Computed values

Al2YLaO6 (space group R32) / PBEsol / volume of the conventional unit cell (hexagonal axes, Z = 3): 314.7 Å³ / volume per atom: 10.49 Å³
NbTa5C2N4 (space group Amm2) / PBEsol / unit cell volume: 275.0 Å³ / number of formula units Z: 2
Mg2GeSiN4 (space group P21) / LDA / unit cell volume: 177.3 Å³ / number of formula units Z: 2
CsC (space group Immm) / r2SCAN / unit cell volume (Z = 4): 284.3 Å³ / volume per atom: 35.54 Å³
AlIn3SbAs3 (space group Cm) / optPBE-vdW / unit cell volume (16 atoms): 478.5 Å³
Ti3ZnC (space group Pm-3m) / SG4 / unit-cell volume (5 atoms): 70.15 Å³
Mg3Ba2Si (space group R-3m) / LDA / unit cell volume (hexagonal axes): 489.8 Å³ / number of formula units Z: 3
CdCaGe (space group P-62m) / PBE / conventional cell volume: 212.8 Å³ / number of formula units Z: 3 / volume per atom: 23.65 Å³